First-principles data

With DFT-r2SCAN, we obtain for Al3CaNi (#62) an unscreened plasma frequency of 3.58 eV, a root-mean-square Fermi velocity of 5.28 ×10⁵ m/s, a bulk resistivity × electron mean free path of 21.5 ×10⁻¹⁶ Ω m², a minimum unscreened plasma frequency of 2.78 eV, a maximum Drude plasma frequency of 4.71 eV and a resistivity–mean free path product along the best axis of 13.2 ×10⁻¹⁶ Ω m².
With DFT-r2SCAN, we obtain for Ga2Rh3Sc2 (#12) an unscreened plasma frequency of 3.63 eV, a root-mean-square Fermi velocity of 4.65 ×10⁵ m/s, a bulk resistivity × electron mean free path of 18.2 ×10⁻¹⁶ Ω m², a minimum unscreened plasma frequency of 3.25 eV, a maximum Drude plasma frequency of 4.11 eV and a resistivity–mean free path product along the best axis of 14.0 ×10⁻¹⁶ Ω m².
With DFT-r2SCAN, we obtain for AuNi3Zn2 (#123) an unscreened plasma frequency of 5.37 eV, a root-mean-square Fermi velocity of 5.93 ×10⁵ m/s, a bulk resistivity × electron mean free path of 10.8 ×10⁻¹⁶ Ω m², a minimum unscreened plasma frequency of 5.22 eV, a maximum Drude plasma frequency of 5.66 eV and a resistivity–mean free path product along the best axis of 9.49 ×10⁻¹⁶ Ω m².
Calculations on Bi6In12Mg (#166) with r2SCAN+rVV10 yield an unscreened plasma frequency of 4.27 eV, a root-mean-square Fermi velocity of 6.30 ×10⁵ m/s, a bulk resistivity × electron mean free path of 18.9 ×10⁻¹⁶ Ω m², a minimum unscreened plasma frequency of 3.89 eV, a maximum Drude plasma frequency of 4.45 eV and a resistivity–mean free path product along the best axis of 17.6 ×10⁻¹⁶ Ω m².
Calculations on Ir3Ta2Ti (#65) with DFT-r2SCAN yield an unscreened plasma frequency of 5.57 eV, a root-mean-square Fermi velocity of 5.28 ×10⁵ m/s, a bulk resistivity × electron mean free path of 9.26 ×10⁻¹⁶ Ω m², a minimum unscreened plasma frequency of 4.29 eV, a maximum Drude plasma frequency of 6.15 eV and a resistivity–mean free path product along the best axis of 7.65 ×10⁻¹⁶ Ω m².
Calculations on Ba2In2As3 (C2/m) with r2SCAN+rVV10 yield an unscreened plasma frequency of 0.63 eV, a root-mean-square Fermi velocity of 2.63 ×10⁵ m/s, a bulk resistivity × electron mean free path of 376 ×10⁻¹⁶ Ω m², a minimum unscreened plasma frequency of 0.47 eV, a maximum Drude plasma frequency of 0.74 eV and a resistivity–mean free path product along the best axis of 278 ×10⁻¹⁶ Ω m².
With DFT-r2SCAN, we obtain for As3GaLa2Rh4 (#115) an unscreened plasma frequency of 3.12 eV, a root-mean-square Fermi velocity of 3.33 ×10⁵ m/s, a bulk resistivity × electron mean free path of 18.2 ×10⁻¹⁶ Ω m², a minimum unscreened plasma frequency of 1.55 eV, a maximum Drude plasma frequency of 3.66 eV and a resistivity–mean free path product along the best axis of 13.3 ×10⁻¹⁶ Ω m².
With DFT-r2SCAN, we obtain for Co2La2Sn (#15) an unscreened plasma frequency of 1.35 eV, a root-mean-square Fermi velocity of 1.67 ×10⁵ m/s, a bulk resistivity × electron mean free path of 49.9 ×10⁻¹⁶ Ω m², a minimum unscreened plasma frequency of 1.21 eV, a maximum Drude plasma frequency of 1.49 eV and a resistivity–mean free path product along the best axis of 43.4 ×10⁻¹⁶ Ω m².